Computed values

- NiCu$_2$Al [R$\bar{3}$m, rhombohedral]: EAM (force field) conventional cell volume (hexagonal axes, Z = 3) 153.2 Å³, volume per atom 12.77 Å³
- Mg$_5$ZnO$_6$ [R32, rhombohedral]: PET-OMat-S (machine-learned potential) cell volume V (hexagonal axes, Z = 3) 412.5 Å³